Computed values

Task: estimate the GFN1-xTB (tight binding) result for Si4Ge3Sn (#8).
Answer: volume of the conventional unit cell 391.0 Å³ and number of formula units Z 2